Within r2SCAN+D3(BJ), VNbTe4 (P-3m1, trigonal) (1:1 superlattice) is found to have a total magnetic moment per atom of 0.26 μB per atom.
glassy Hf28Y7.4O59.4N5.2 was studied in r2SCAN+rVV10 (remark: a learned potential made the glass), where its specific mass equals 8.70 g/cm³.
Within r2SCAN+rVV10, ThCeNa2Te4 (P2/m, monoclinic) is found to have a μ_Ce of 1.14 μ_B and a μ_Th of 0.08 μ_B.
AlHf4C2Se (P-6m2, hexagonal) was studied in r²SCAN, where its density of states at the Fermi level with spin-orbit coupling equals 0.18 per eV per atom.